Calculated properties

CsI2 (space group C2/m), +2% isotropic strain within the (100) plane; DFT (PBEsol); E_strain 1.592 meV atom⁻¹; average in-plane normal stress (+ tensile, − compressive) 0.231 GPa
LaLi2AgP2 (space group P-3m1), [0001] axis strained uniaxially by -1.5%; DFT (PBEsol); E_strain 1.533 meV atom⁻¹; tension-positive uniaxial stress -1.885 GPa
HgZn4Te5 (space group R3m), +2% uniaxial strain along [0001], other dimensions held; Stillinger-Weber (force field); E_strain 2.816 meV atom⁻¹; tension-positive uniaxial stress 1.547 GPa
PdBaO3 (space group P6_3mc), +2.4% uniaxial deformation along [11-20], cell otherwise fixed; DFT (r2SCAN); E_strain 3.133 meV atom⁻¹; tension-positive uniaxial stress 2.672 GPa
GaSc2P (space group Cmcm), (001) in-plane biaxial strain of +1%, no out-of-plane cell relaxation; MACE-MPA-0 (machine-learned potential); E_strain 2.356 meV atom⁻¹; average in-plane normal stress (+ tensile, − compressive) 1.878 GPa
4H-elemental silver, [11-20] axis strained uniaxially by -2.4%; GFN1-xTB (tight binding); E_strain 1.477 meV atom⁻¹; tension-positive uniaxial stress -1.458 GPa